Computed values

IrCoNi2Al4 (Amm2, #38) by OFR2 (remark: another spin order may be lower) => magnetic moment per formula unit 0.75 μB
LiSrV2O6 (Cmmm) by DFT (r2SCAN) (remark: another spin order may be lower) => total magnetic moment 0.96 μB per formula unit
Nb2Ru3Ge2 (R3m) by DFT (r2SCAN) => magnetic moment 0.00 μB/formula unit
RuIr2 (P-3m1, #164) by DFT (r2SCAN) => magnetic moment 0.00 μB/formula unit